Calculated properties

Formula & Symmetry & Functional & Remark & Magnetic moment [μB per formula unit] \\
\hline
WFe$_2$Ni & #123 & PBEsol+SOC & - & 1.65 \\
NH$_4$Cu(HSeO$_3$)$_2$Cl & #62 & r²SCAN+U & - & 0.00 \\
FeIr$_4$ & #87 & r²SCAN & - & 0.00 \\
chalcopyrite CaGeN$_2$ & - & HSE06+D3 & - & 0.00 \\
Y$_2$Si$_2$O(P$_2$O$_7$)$_3$ & #167 & r²SCAN & - & 0.00 \\
CuSO$_4$·5H$_2$O & #2 & r²SCAN+rVV10 & - & 1.00 \\
KNaNi$_2$O$_4$ & #12 & r²SCAN+U & - & 0.00 \\
CsRbIrCl4Br2 & I-4m2 & GAM & another spin order may be lower & 1.00 \\